caustic soda in P2_1/m by r2SCAN+rVV10 → cell volume (Z = 2) 58.20 Å³
InTi3N4 in Pm-3m by DFT-PBE → cell volume 84.13 Å³, number of atoms in the cell 8, volume per atom 10.52 Å³